Compound  Symmetry  Method  Result
trigonal Zr$_{5}$Sn$_{2}$N$_{4}$  P-3m1  r2SCAN  net moment per formula unit 0.00 μB
monoclinic Be$_{4}$Ga$_{2}$Ge$_{3}$SiN$_{10}$  P2$_{1}$  r2SCANh  magnetic moment per formula unit 0.00 μB